Formula & Symmetry & Method & Result \\
\hline
InIr$_2$Hf & #123 & rMS-RPBEl & unit cell volume 67.04 Å³; number of atoms in the cell 4; volume per atom 16.76 Å³ \\
AlCdSbTe & #160 & r²SCAN+rVV10 & unit cell volume (hexagonal axes) 380.5 Å³; number of atoms in the cell 12 \\